Computed values

| compound | space group | functional | result |
|---|---|---|---|
| SrPb3 | Pm-3m | PBE | volume of the unit cell (Z = 1) 128.4 Å³ |
| Zr2PdCu3Al2 | P3m1 | MACE-MPA-0 (machine-learned potential) | volume of the unit cell (Z = 1) 128.8 Å³; volume per atom 16.10 Å³ |
| Sr4CuSbTe3 | P6_3/mmc | r²SCAN+rVV10 | volume of the unit cell 593.3 Å³; number of atoms in the cell 18; volume per atom 32.96 Å³ |
| D022 NbPd3 | I4/mmm | SOGGA | volume of the unit cell (Z = 2) 118.4 Å³; volume per atom 14.80 Å³ |
| Be4S3O | Amm2 | r²SCAN+rVV10 | volume of the unit cell (Z = 2) 204.3 Å³ |
| vanadium(IV) telluride | R3m | r²SCAN+D3(BJ) | volume of the unit cell (hexagonal axes) 230.8 Å³; number of formula units Z 3 |
| β-mercury(II) sulfide | F-43m | PBEsol | volume of the unit cell 204.2 Å³; number of formula units Z 4 |
| Cu2Ga2SeSTe2 | C2 | r2SCAN | volume of the unit cell 377.9 Å³; number of atoms in the cell 16 |
| Nb3Cr | Fm-3m | PBEsol | volume of the unit cell 254.3 Å³; number of atoms in the cell 16; volume per atom 15.89 Å³ |
| BaAuAs | P-6m2 | r²SCAN-L | volume of the unit cell 83.48 Å³; number of atoms in the cell 3 |
| aluminium nitride | - | PBE | volume of the unit cell (4 atoms) 42.49 Å³ |
| ordered Cd0.5Hg0.5Se | P3m1 | PET-OMAD-S (machine-learned potential) | volume of the unit cell 113.9 Å³; number of atoms in the cell 4 |
| C8H12O4S | P2_1 | r²SCAN+rVV10 | volume of the unit cell (50 atoms) 441.5 Å³ |
| CoIrHf3Si4 | Cm | PBEsol | volume of the unit cell (Z = 2) 276.6 Å³ |
| YMnAl | P4/nmm | PBEsol | volume of the unit cell 118.3 Å³; number of formula units Z 2; volume per atom 19.72 Å³ |
| KRu2Ge2 | Fddd | r2SCAN | volume of the unit cell (40 atoms) 843.2 Å³ |
| WCuNi6 | P4/mmm | PET-OMat-S (machine-learned potential) | volume of the unit cell 91.53 Å³; number of atoms in the cell 8 |
| IrRuPt2O8 | Immm | r2SCAN | volume of the unit cell 258.3 Å³; number of formula units Z 2 |
| TiMnRhSi | F-43m | r2SCAN | volume of the unit cell 200.8 Å³; number of formula units Z 4 |
| LiGeTaO5 | C2/c | MACE-MPA-0 (machine-learned potential) | volume of the unit cell (Z = 4) 404.0 Å³; volume per atom 12.63 Å³ |
| MgIr2Al | Fm-3m | r2SCAN | volume of the unit cell (Z = 4) 222.4 Å³ |
| Li5RuO4 | C2/m | PBEsol | volume of the unit cell 199.8 Å³; number of atoms in the cell 20 |
| Cd2SSe | Cm | LDA | volume of the unit cell 207.5 Å³; number of formula units Z 2 |
| Pd3Ag4 | Immm | EAM (force field) | volume of the unit cell (Z = 2) 222.3 Å³ |